DFT results

r2SCAN+rVV10 predicts that Sr$_{3}$Mg$_{2}$Bi$_{4}$ (space group #12) has a modulus of elasticity in shear of 20.3 GPa, a Young's modulus (Y) of 50.8 GPa, a Poisson's ratio ν of 0.25, a mass density of 6.35 g cm⁻³, a hydrostatic bulk modulus of 33.8 GPa and a universal elastic anisotropy index of 0.49. DFT-r2SCAN gives TaNbW (space group #42) a modulus of elasticity in shear of 57.5 GPa, a Young's modulus (Y) of 159 GPa, a Poisson's ratio ν of 0.38, a mass density of 14.7 g cm⁻³, a hydrostatic bulk modulus of 223 GPa and a universal elastic anisotropy index of 0.36. Experiment gives TaNbW (bcc, Im-3m) a Young's modulus of 316.7 GPa (film, nanoindentation). DFT-r2SCAN predicts that Sr$_{3}$InTi$_{2}$O$_{9}$ (space group #164) has a modulus of elasticity in shear of 78.4 GPa, a Young's modulus (Y) of 202 GPa, a Poisson's ratio ν of 0.29, a mass density of 5.33 g cm⁻³, a hydrostatic bulk modulus of 157 GPa and a universal elastic anisotropy index of 0.04. r2SCAN+rVV10 predicts that Zr$_{3}$Ti$_{2}$Ga$_{3}$ (space group #193) has a modulus of elasticity in shear of 77 GPa and a Young's modulus (Y) of 191 GPa. DFT-r2SCAN gives MgS (space group #136) a modulus of elasticity in shear of 12.4 GPa, a Young's modulus (Y) of 34.5 GPa, a Poisson's ratio ν of 0.39, a mass density of 1.98 g cm⁻³, a hydrostatic bulk modulus of 53.0 GPa and a universal elastic anisotropy index of 4.8. As measured, MgS (Fm-3m) has a bulk modulus of 78.9 GPa. As measured, MgS (cubic, Fm-3m) has a density of 2.68 g/cm³ (298 K). DFT-r2SCAN gives GeAs$_{2}$ (space group #26) a modulus of elasticity in shear of 12 GPa and a Young's modulus (Y) of 31 GPa. DFT-r2SCAN predicts that Zr3RhPt2Al3 (space group P-62m) has a modulus of elasticity in shear of 55.0 GPa, a Young's modulus (Y) of 148 GPa, a Poisson's ratio ν of 0.35, a mass density of 8.90 g cm⁻³, a hydrostatic bulk modulus of 164 GPa and a universal elastic anisotropy index of 2.3. r2SCAN+rVV10 gives Ag$_{2}$HgSiSe$_{3}$S (space group #8) a modulus of elasticity in shear of 11.1 GPa, a Young's modulus (Y) of 30.9 GPa, a Poisson's ratio ν of 0.39, a mass density of 6.11 g cm⁻³, a hydrostatic bulk modulus of 45.0 GPa and a universal elastic anisotropy index of 1.1. r2SCAN+rVV10 predicts that ZrSe$_{2}$S (space group #11) has a modulus of elasticity in shear of 23.5 GPa, a Young's modulus (Y) of 59.0 GPa, a Poisson's ratio ν of 0.26, a mass density of 5.13 g cm⁻³, a hydrostatic bulk modulus of 36.1 GPa and a universal elastic anisotropy index of 2.6. DFT-r2SCAN predicts that Ba3NbO6 (space group P1) has a modulus of elasticity in shear of 29.1 GPa, a Young's modulus (Y) of 78.3 GPa, a Poisson's ratio ν of 0.34, a mass density of 5.70 g cm⁻³, a hydrostatic bulk modulus of 81.6 GPa and a universal elastic anisotropy index of 1.4. DFT-r2SCAN predicts that RbLuO2 (space group R-3m) has a modulus of elasticity in shear of 57.7 GPa, a Young's modulus (Y) of 144 GPa, a Poisson's ratio ν of 0.25, a mass density of 7.47 g cm⁻³, a hydrostatic bulk modulus of 93.7 GPa and a universal elastic anisotropy index of 0.76. Experiment gives RbLuO2 (R-3m) a density of 7.6 g/cm³. DFT-r2SCAN gives Y$_{15}$Si$_{9}$C (space group #186) a modulus of elasticity in shear of 55.6 GPa, a Young's modulus (Y) of 133 GPa, a Poisson's ratio ν of 0.20, a mass density of 4.43 g cm⁻³, a hydrostatic bulk modulus of 71.3 GPa and a universal elastic anisotropy index of 0.37. DFT-r2SCAN predicts that BaCu$_{2}$CoSe$_{4}$ (space group #40) has a modulus of elasticity in shear of 15.3 GPa, a Young's modulus (Y) of 41.5 GPa, a Poisson's ratio ν of 0.35, a mass density of 5.41 g cm⁻³, a hydrostatic bulk modulus of 46.5 GPa and a universal elastic anisotropy index of 0.19. r2SCAN+rVV10 predicts that AuCl (space group #141) has a modulus of elasticity in shear of 4.1 GPa, a Young's modulus (Y) of 11.6 GPa, a Poisson's ratio ν of 0.42, a mass density of 7.95 g cm⁻³, a hydrostatic bulk modulus of 22.6 GPa and a universal elastic anisotropy index of 3.0. Experiment gives it a density of 7.8 g/cm³ (293 K, pycnometry). DFT-r2SCAN predicts that ScIr$_{2}$PdB (space group #123) has a modulus of elasticity in shear of 89.5 GPa, a Young's modulus (Y) of 237 GPa, a Poisson's ratio ν of 0.32, a mass density of 12.8 g cm⁻³, a hydrostatic bulk modulus of 223 GPa and a universal elastic anisotropy index of 1.3. DFT-r2SCAN predicts that LaMgAgIn (space group #216) has a modulus of elasticity in shear of 20.3 GPa, a Young's modulus (Y) of 54.5 GPa, a Poisson's ratio ν of 0.34, a mass density of 6.42 g cm⁻³, a hydrostatic bulk modulus of 57.0 GPa and a universal elastic anisotropy index of 0.37. DFT-r2SCAN gives ScZrRu$_{2}$ (space group #123) a modulus of elasticity in shear of 82.7 GPa, a Young's modulus (Y) of 214 GPa, a Poisson's ratio ν of 0.29, a mass density of 8.36 g cm⁻³, a hydrostatic bulk modulus of 173 GPa and a universal elastic anisotropy index of 0.47. DFT-r2SCAN predicts that Nb$_{8}$Ru (space group #139) has a modulus of elasticity in shear of 48.0 GPa, a Young's modulus (Y) of 133 GPa, a Poisson's ratio ν of 0.38, a mass density of 8.94 g cm⁻³, a hydrostatic bulk modulus of 192 GPa and a universal elastic anisotropy index of 0.63. r2SCAN+rVV10 predicts that I-Cu$_{2}$MoS$_{4}$ has a modulus of elasticity in shear of 22 GPa and a Young's modulus (Y) of 54 GPa. DFT-r2SCAN predicts that Sc$_{5}$AgGa$_{2}$ (space group #140) has a modulus of elasticity in shear of 34.6 GPa, a Young's modulus (Y) of 90.0 GPa, a Poisson's ratio ν of 0.30, a mass density of 4.62 g cm⁻³, a hydrostatic bulk modulus of 74.4 GPa and a universal elastic anisotropy index of 0.37. DFT-r2SCAN predicts that ZrMn$_{2}$C$_{2}$ (space group #164) has a modulus of elasticity in shear of 128 GPa, a Young's modulus (Y) of 324 GPa, a Poisson's ratio ν of 0.26, a mass density of 6.87 g cm⁻³, a hydrostatic bulk modulus of 229 GPa and a universal elastic anisotropy index of 0.35. DFT-r2SCAN gives Bi$_{2}$(SO$_{4}$)$_{3}$ (space group #15) a modulus of elasticity in shear of 28 GPa and a Young's modulus (Y) of 69 GPa. r2SCAN+rVV10 gives Na$_{6}$MnTe$_{4}$ (space group #186) a modulus of elasticity in shear of 8.5 GPa, a Young's modulus (Y) of 22.6 GPa, a Poisson's ratio ν of 0.33, a mass density of 3.54 g cm⁻³, a hydrostatic bulk modulus of 21.8 GPa and a universal elastic anisotropy index of 0.12. r2SCAN+rVV10 gives (NH4)2SnCl6 (space group Fm-3m) a modulus of elasticity in shear of 11.4 GPa, a Young's modulus (Y) of 29.1 GPa, a Poisson's ratio ν of 0.28, a mass density of 2.50 g cm⁻³, a hydrostatic bulk modulus of 21.8 GPa and a universal elastic anisotropy index of 0.51. Experiment gives (NH4)2SnCl6 (Fm-3m) a shear modulus of 8.5 GPa (292 K, Hill average of single-crystal elastic constants), a Young's modulus of 21.2 GPa (292 K, Hill average of single-crystal elastic constants), a Poisson's ratio of 0.24 (292 K, Hill average of single-crystal elastic constants), a density of 2.4 g/cm³ (cubic, single crystal, 292 K) and a bulk modulus of 13.6 GPa (single crystal, 292 K, from single-crystal elastic constants).